Simulation summary

| compound | symmetry | case | method | remark | result |
|---|---|---|---|---|---|
| GaAs0.25P0.5Sb0.25/In0.5Al0.3125Ga0.1875P on GaAs(001) | - | - | HSE06 + SOC | - | conduction band step from the first layer to the second layer -0.068 eV; valence band step from the second layer to the first layer 0.763 eV; calculated E_g(first layer) 1.504 eV; calculated E_g(second layer) 2.198 eV |
| Zr-Pt-Cu compound Zr4PtCu | P4/mmm | - | r2SCAN | - | R(450 nm) 59 %; R(550 nm) 62 %; R(633 nm) 61 %; R(650 nm) 61 % |
| yttrium aluminum oxide (Y4Al2O9) | P21/c | native yttrium interstitial (Y_i) | r2SCAN with HSE06 band edges | - | trap level E_t − E_v (3+/2+) 4.74 eV; trap depth E_c − E_t (3+/2+) 1.30 eV; trap level E_t − E_v (2+/+) 4.99 eV; trap depth E_c − E_t (2+/+) 1.05 eV; trap level E_t − E_v (+/0) 5.19 eV; trap depth E_c − E_t (+/0) 0.85 eV |
| BaGdAgSeS2 | Cmcm | - | HSE06 | - | calculated smallest direct band-gap energy E_g,dir 2.52 eV |
| HfO2(101) (tetragonal zirconia type) covered by Au(111) | - | - | r2SCAN+rVV10 | this method failed a lab check: a work of adhesion's change between two substrates | ideal work of separation (W_sep) 0.70 J m⁻²; W_ad (capped at 2γ_metal) 0.70 J m⁻²; contact angle 115 deg |
| Ni3VSe3S | R3m | - | r2SCAN | - | plasma energy 1.38 eV; v_F,rms 2.11 ×10⁵ m/s; electrical resistivity times electron MFP 60.4 ×10⁻¹⁶ Ω m²; lowest plasma frequency ω_p 1.33 eV; largest principal value of ω_p 1.40 eV; electrical resistivity times electron mean free path (ρ·λ) for transport along the best axis 59.1 ×10⁻¹⁶ Ω m² |
| delta-Mg(BH4)2 | - | n-type carriers | HSE06 + SOC | - | maximum PF/τ at 300 K 3.3 ×10¹⁰ W/(m K² s); maximum PF/τ at 600 K 9.1 ×10¹⁰ W/(m K² s); maximum PF/τ at 900 K 17 ×10¹⁰ W/(m K² s) |
| titanium selenide (Ti3Se) | R-3c | - | optB88-vdW | - | electronic density of states near the Fermi level (within about 0.2 eV) 1.359 states/eV per atom |
| Ti2GeC | R-3m | - | r2SCAN | - | real part of the dielectric function at 633 nm 5.6; imaginary permittivity ε″ at 633 nm 18 |
| beta-CsBiS2 | P21/c | (110) surface | r2SCAN | - | surface formation energy 0.2 J m⁻² |
| Ti-Cu compound Ti2Cu3 | I4/mmm | (105) face | r2SCAN | - | work function 4.2 eV |
| manganotantalite (MnTa2O6) | - | - | r2SCAN+U | - | net magnetic moment μ 0.0 Bohr magnetons per atom |